{"compound": "orthorhombic TbFe2SiC", "space_group": "No. 63", "system": "double counting: fixed, kelvin: 600", "method": "PBEsol+DMFT at 600 K with a fixed double counting", "remark": "4f levels left out", "magnetic-ion contribution to the states at the poorer edge of the DMFT gap (0 if there is no gap or a wide band sets it) [%]": 0.00}
{"compound": "orthorhombic Zr2Mn3Fe", "space_group": "No. 40", "system": "double counting: fixed, bands: r2scan, kelvin: 600", "method": "r2SCAN+DMFT at 600 K with a fixed double counting", "magnetic-ion contribution to the states at the poorer edge of the DMFT gap (0 if there is no gap or a wide band sets it) [%]": 0.00}
{"compound": "ilmenite-type MgMnO3", "system": "double counting: following, bands: pbesol, kelvin: 600", "method": "PBEsol+DMFT at 600 K", "magnetic-ion contribution to the states at the poorer edge of the DMFT gap (0 if there is no gap or a wide band sets it) [%]": 55}
{"compound": "CoAl2", "space_group": "Fd-3m", "method": "PBEsol+DMFT at 600 K with a fixed double counting", "magnetic-ion contribution to the states at the poorer edge of the DMFT gap (0 if there is no gap or a wide band sets it) [%]": 0.00}
{"compound": "MnRu3", "space_group": "P63/mmc", "system": "double counting: fixed, bands: r2scan, kelvin: 600", "method": "r2SCAN+DMFT at 600 K with a fixed double counting", "magnetic-ion contribution to the states at the poorer edge of the DMFT gap (0 if there is no gap or a wide band sets it) [%]": 0.00}
{"compound": "BaSrFe4O8", "space_group": "P-31m", "system": "double counting: following, kelvin: 600", "method": "r2SCAN+DMFT at 600 K", "magnetic-ion contribution to the states at the poorer edge of the DMFT gap (0 if there is no gap or a wide band sets it) [%]": 57}
{"compound": "rhombohedral NbNi", "space_group": "No. 166", "method": "PBEsol+DMFT at 600 K with a fixed double counting", "magnetic-ion contribution to the states at the poorer edge of the DMFT gap (0 if there is no gap or a wide band sets it) [%]": 0.00}
{"compound": "orthorhombic Ba2Fe3PdAs4", "space_group": "No. 72", "system": "double counting: fixed, bands: r2scan, kelvin: 600", "method": "r2SCAN+DMFT at 600 K with a fixed double counting", "magnetic-ion contribution to the states at the poorer edge of the DMFT gap (0 if there is no gap or a wide band sets it) [%]": 0.00}